Simulation summary

compound	symmetry	theory	mean altermagnetic spin-splitting energy calculated with the HSE06 hybrid functional [eV]
SrCaFeNbO₆	C2/c, #15	hybrid DFT (HSE06)	0.097